First-principles data

1. Li2In (Cmcm, no. 63): r2SCAN meta-GGA plasma frequency 5.36 eV, rms Fermi velocity 8.94 ×10⁵ m/s, resistivity times mean free path 16.1 ×10⁻¹⁶ Ω m², lowest plasma frequency 4.26 eV, highest plasma frequency 6.18 eV, resistivity times mean free path along best axis 12.3 ×10⁻¹⁶ Ω m²
2. TlAgScCl5 (C2/c, no. 15): r2SCAN+rVV10 nearest neighbours (Sc–Cl) 2.45 Å, nearest neighbours (Ag–Cl) 2.54 Å, nearest neighbours (Tl–Cl) 3.12 Å